Computed values

| formula | space group | method | remark | result |
|---|---|---|---|---|
| KVN2 | Cmce | r2SCAN+rVV10 | - | magnetic moment per formula unit 0.00 μB |
| BeMnNi6Te | Amm2 | r2SCAN+rVV10 | the magnetic order is undecided | net moment 6.2 μB/formula unit |
| Cu2ScSi2 | I4/mmm | r²SCAN | - | net magnetic moment per formula unit 0.00 μB |
| Br3NiRb | Pm-3m | r²SCAN | - | magnetic moment 0.00 μB/formula unit |
| FeMn | Pm-3m | PBE | other calculations of this phase find no net moment | total magnetic moment per formula unit 3.12 μB |
| weberite-type AlF7Na2Ni | - | r²SCAN | other calculations of this phase find no net moment | net magnetic moment 2.00 μB/formula unit |
| BrFeO | P2/c | BEEF-vdW | - | total spin moment 0.00 μB per formula unit |
| thorite (O4SiTh) | - | PBE0 | - | magnetic moment 0.00 μB per formula unit |
| AlB2-type B2Ho | - | r²SCAN | 4f moments left out | net magnetic moment 0.00 μB per formula unit |
| O4ScU | I4/mcm | r²SCAN | the magnetic order is undecided | net moment 1.00 μB per formula unit |
| Mn4WIn3 | P4/mmm | PBEsol | another spin order may be lower | net magnetic moment 7.04 μB per formula unit |
| Al3La2Ru2 | I2_13 | r²SCAN | - | net moment per formula unit 0.00 μB |